First-principles data

At the r²SCAN level, La<sub>3</sub>YAu<sub>4</sub>Si<sub>4</sub> (C2/m) shows a conventional cell volume (Z = 2) of 545.7 Å³.
According to r²SCAN, Ni4TiSi3 (Cmm2) has a conventional cell volume of 187.0 Å³ and a number of atoms in the cell of 16.